r2SCAN+rVV10 gives orthorhombic LiC(101) covered by fcc Pt(111) (remark: this method failed a lab check: work of separation) an ideal work of separation (W$_{sep}$) of 1.40 J m-2.